Computed values

Task: estimate the DFT-r2SCAN result for Rb3Ag(PO4)2 (P-1).
Answer: E_hull 0.0 meV/atom, cohesive energy (E_coh) 4.50 eV per atom and mass density 3.66 g/cm3

Q: What does DFT-r2SCAN give for Cs2H3AsSeO8 (P-1)?
A: The E_hull is 4 meV/atom, the cohesive energy (E_coh) is 3.78 eV per atom and the mass density is 3.59 g/cm3.

Q: What does DFT-r2SCAN give for RbLa2Ti2NbO10 (P4mm)?
A: The E_hull is 18 meV/atom, the cohesive energy (E_coh) is 6.64 eV per atom and the mass density is 5.21 g/cm3.

Q: What does r²SCAN+U give for MgCoMn3O8 (R-3m)?
A: The E_hull is 48 meV/atom and the mass density is 4.38 g/cm3.

Measurements on HfNiSn (F-43m) find a density of 10.5 g/cm³ (AgAsMg type, powder, X-ray density).
Task: estimate the DFT-r2SCAN result for MgAgAs-type HfNiSn.
Answer: E_hull 0.0 meV/atom, cohesive energy (E_coh) 5.44 eV per atom, mass density 10.54 g/cm3 and ΔEf with SOC -0.680 eV per atom

Q: What does r²SCAN+rVV10 give for the strontium plutonium sulfide SrPu4S8 (C2/m)?
A: The E_hull is 114 meV/atom, the cohesive energy (E_coh) is 5.13 eV per atom, the mass density is 5.64 g/cm3 and the ΔEf with SOC is -1.961 eV per atom.

Q: What does DFT-r2SCAN give for YWN3 (R3c)?
A: The E_hull is 46 meV/atom, the cohesive energy (E_coh) is 6.47 eV per atom, the mass density is 8.55 g/cm3 and the ΔEf with SOC is -1.166 eV per atom.

Task: estimate the DFT-r2SCAN result for CsSrF3 (Pm-3m).
Answer: E_hull 18 meV/atom, cohesive energy (E_coh) 4.69 eV per atom and mass density 4.26 g/cm3

Q: What does r²SCAN+U give for Fe2TeO6 (P4_2/mnm)?
A: The E_hull is 0.0 meV/atom, the mass density is 5.72 g/cm3 and the ΔEf with SOC is -1.499 eV per atom.

Q: What does r²SCAN+rVV10 give for MgGa2Se2S2 (R-3m)?
A: The E_hull is 0.0 meV/atom, the cohesive energy (E_coh) is 3.82 eV per atom and the mass density is 4.07 g/cm3.

Task: estimate the r²SCAN+U result for CuCoIrO6 (P31c) (remark: One compound that might be among its lowest competing phases, Cu5Co19O32 (structure by analogy, space group R3m, with 56 atoms in its primitive cell), went uncalculated, so the energy above the hull may be too low).
Answer: E_hull 104 meV/atom

When CaSiO3 (Pm-3m) is measured, the density is 4.2 g/cm³ (cubic perovskite, 298 K).
Q: What does DFT-r2SCAN give for cubic CaSiO3 perovskite (Pm-3m)?
A: The E_hull is 195 meV/atom, the cohesive energy (E_coh) is 6.14 eV per atom and the mass density is 4.24 g/cm3.

Task: estimate the r²SCAN+rVV10 result for AuAlS2 (Pccm).
Answer: E_hull 65 meV/atom, cohesive energy (E_coh) 4.21 eV per atom, mass density 5.42 g/cm3 and ΔEf with SOC -0.773 eV per atom

Task: estimate the DFT-r2SCAN result for Sr3SeF3 (R-3).
Answer: E_hull 78 meV/atom, cohesive energy (E_coh) 4.83 eV per atom and mass density 4.10 g/cm3

Task: estimate the DFT-r2SCAN result for Na2AcNpO6 (P21/c).
Answer: E_hull 47 meV/atom, cohesive energy (E_coh) 5.46 eV per atom, mass density 6.69 g/cm3 and ΔEf with SOC -2.796 eV per atom

Task: estimate the r²SCAN+rVV10 result for LaAgTeS (R-3m).
Answer: E_hull 14 meV/atom, cohesive energy (E_coh) 4.73 eV per atom, mass density 6.09 g/cm3 and ΔEf with SOC -1.477 eV per atom

Task: estimate the r²SCAN+rVV10 result for C10H6Cu2N4 (C2/c).
Answer: E_hull 284 meV/atom, cohesive energy (E_coh) 5.25 eV per atom and mass density 2.09 g/cm3

Task: estimate the r²SCAN+rVV10 result for Rb2TiBr4F2 (I4/mmm).
Answer: E_hull 34 meV/atom, cohesive energy (E_coh) 3.89 eV per atom and mass density 3.77 g/cm3

Q: What does r²SCAN+rVV10 give for C6H10N2O2 (P-1)?
A: The E_hull is 115 meV/atom, the cohesive energy (E_coh) is 4.60 eV per atom and the mass density is 1.49 g/cm3.

Task: estimate the r²SCAN+U result for Fe3Cr2Si3O12 (Cc).
Answer: E_hull 34 meV/atom and mass density 4.55 g/cm3

Task: estimate the r²SCAN+U result for the barium bismuth cobalt oxide BaBiCoO4 (P-1).
Answer: E_hull 92 meV/atom, mass density 6.04 g/cm3 and ΔEf with SOC -1.721 eV per atom

Q: What does DFT-r2SCAN give for the lanthanum manganese nitride LaMnN3 (C2/m)?
A: The E_hull is 84 meV/atom, the cohesive energy (E_coh) is 5.15 eV per atom and the mass density is 5.52 g/cm3.

Q: What does DFT-r2SCAN give for K2UPuN4 (P2/m)?
A: The E_hull is 0.0 meV/atom, the cohesive energy (E_coh) is 4.83 eV per atom, the mass density is 7.46 g/cm3 and the ΔEf with SOC is -1.181 eV per atom.

Task: estimate the r²SCAN+rVV10 result for Ra2BrCl3 (P-4m2).
Answer: E_hull 45 meV/atom, cohesive energy (E_coh) 4.29 eV per atom, mass density 4.88 g/cm3 and ΔEf with SOC -2.825 eV per atom

Q: What does r²SCAN+rVV10 give for the potassium sodium protactinium bromide K2NaPaBr8 (P2/m)?
A: The E_hull is 81 meV/atom, the cohesive energy (E_coh) is 3.49 eV per atom, the mass density is 3.59 g/cm3 and the ΔEf with SOC is -1.687 eV per atom.

Task: estimate the r²SCAN+rVV10 result for Li3Tl3HgBr8 (R-3m).
Answer: E_hull 54 meV/atom, cohesive energy (E_coh) 2.78 eV per atom, mass density 5.72 g/cm3 and ΔEf with SOC -1.107 eV per atom

Task: estimate the DFT-r2SCAN result for Cu3OF5 (P-1).
Answer: E_hull 81 meV/atom, cohesive energy (E_coh) 3.64 eV per atom and mass density 5.14 g/cm3

Task: estimate the DFT-r2SCAN result for Rb2B10O14(OH)4·H2O (P-1).
Answer: E_hull 0.0 meV/atom, cohesive energy (E_coh) 5.78 eV per atom and mass density 2.45 g/cm3

Q: What does DFT-r2SCAN give for Ag2Mg(SeO3)2 (C2/m)?
A: The E_hull is 78 meV/atom, the cohesive energy (E_coh) is 3.73 eV per atom and the mass density is 5.73 g/cm3.

Task: estimate the r²SCAN+U result for Ca2MnSbO6 (P-1).
Answer: E_hull 0.0 meV/atom, mass density 5.00 g/cm3 and ΔEf with SOC -2.539 eV per atom

Task: estimate the r²SCAN+U result for the bismuth iron oxide BiFeO4 (I4_1/a).
Answer: E_hull 126 meV/atom, mass density 7.93 g/cm3 and ΔEf with SOC -1.101 eV per atom

Task: estimate the r²SCAN+rVV10 result for CdIn4P4S (R3m).
Answer: E_hull 8 meV/atom, cohesive energy (E_coh) 3.35 eV per atom and mass density 4.75 g/cm3